DFT (r2SCAN) predicts that the 193Ir Mössbauer spectrum of Ir$_{2}$PdAl$_{3}$ in P4/mmm has an isomeric shift of iridium referred to Ir metal of -0.27 mm/s. r2SCAN with HSE06 band edges gives the Vac$_\text{Ge}$ defect in hexagonal-diamond germanium (remark: In silicon so small a cell misses the pairing of the vacancy's bonds, so +1 comes out stable, which it isn't, and in r2SCAN the levels were 0.4 eV off) a transition level ε(0/-1) measured from the VBM of 0.02 eV, a transition level ε(0/-1) measured down from the CBM of 0.37 eV, a transition level ε(-1/-2) measured from the VBM of 0.07 eV and a transition level ε(-1/-2) measured down from the CBM of 0.31 eV.